Computed values

formula	space group	method	remark	result
Cu(100) on top of ZnSnP2(100)	-	r2SCAN+rVV10	this method failed a lab check: work of separation	work of separation 1.85 J/m²
YAgSi	Pnma	r²SCAN	-	reflectance (450 nm) 45 %; reflectance (550 nm) 53 %; reflectance (633 nm) 52 %; reflectance (650 nm) 52 %